{"formula": "BeZn3SeTe3", "sg": "Amm2", "xc": "PBEsol", "softest optical mode frequency at q = 0 (negative if unstable) [cm⁻¹]": 44.76}
{"formula": "tungsten dinitride (WN2)", "sg": "Fd-3m", "xc": "PBEsol", "softest optical mode frequency at q = 0 (negative if unstable) [cm⁻¹]": 79.08}
{"formula": "Al2CO", "sg": "R-3m", "case": "+1% biaxial strain in the (11-20) plane", "xc": "r2SCAN", "softest optical mode frequency at q = 0 (negative if unstable) [cm⁻¹]": 150.4}
{"formula": "ordered Sn0.5Ge0.5As", "sg": "I-42d", "xc": "r2SCAN", "remark": "doubtful: it relaxed to a cell whose proportions differ from the given one's by over 8%", "softest optical mode frequency at q = 0 (negative if unstable) [cm⁻¹]": 50.96}